Calculated properties

Li-Mg compound Li7Mg in P-6m2
functional: MACE-MPA-0 (machine-learned potential)
volume of the conventional unit cell: 160.5 Å³
number of atoms in the cell: 8

indium gold antimonide (InAuSb2) in C2/m
functional: DFT-PBE
volume of the conventional unit cell: 203.9 Å³
number of formula units Z: 2

zinc cadmium telluride (ZnCd3Te4) in P-43m
functional: PET-OMat-S (machine-learned potential)
volume of the conventional unit cell: 276.4 Å³
number of formula units Z: 1

Ti2Mn2Ir2GeSi in P-4m2
functional: DFT-r2SCAN
volume of the conventional unit cell: 104.0 Å³
number of formula units Z: 1

Sc-Co-Ir-Cu compound Sc4Co2IrCu in R-3m
functional: DFT-r2SCAN
volume of the conventional unit cell (hexagonal axes): 393.1 Å³
number of formula units Z: 3

strontium rhodium chloride (SrRhCl6) in R-3m
functional: DFT-PBEsol
remark: doubtful
volume of the conventional unit cell (hexagonal axes, 24 atoms): 636.8 Å³
volume per atom: 26.53 Å³

Cr-Cu compound CrCu3 in Pm-3m
functional: PET-OMat-S (machine-learned potential)
remark: not the ground state
volume of the conventional unit cell: 50.87 Å³
number of formula units Z: 1

indium telluride (InTe) in Pnnm
functional: WC
volume of the conventional unit cell (Z = 4): 235.8 Å³

Mo in Im-3m
functional: DFT-r2SCAN
volume of the conventional unit cell: 31.29 Å³
number of atoms in the cell: 2

Hg2SSe in P3m1
functional: Stillinger-Weber (force field)
volume of the conventional unit cell (4 atoms): 106.3 Å³

PbMoS2Se2 in Cm
functional: DFT (LDA)
volume of the conventional unit cell: 261.1 Å³
number of formula units Z: 2

Y-Pd-Ga compound YPd4Ga2 in P42/mnm
functional: DFT-r2SCAN
volume of the conventional unit cell (Z = 2): 237.7 Å³
volume per atom: 16.98 Å³

cesium copper nitride (Cs5CuN2) in Cmcm
functional: r2SCAN+rVV10
volume of the conventional unit cell (32 atoms): 1430 Å³

A15 Mo3Ir
functional: BEEF-vdW
volume of the conventional unit cell: 125.0 Å³
number of atoms in the cell: 8

rock-salt PbSe in Fm-3m
functional: DFT-PBEsol
volume of the conventional unit cell (Z = 4): 226.7 Å³

Co4Ge6SnSi in Cm
functional: PET-OMat-S (machine-learned potential)
volume of the conventional unit cell: 359.8 Å³
number of atoms in the cell: 24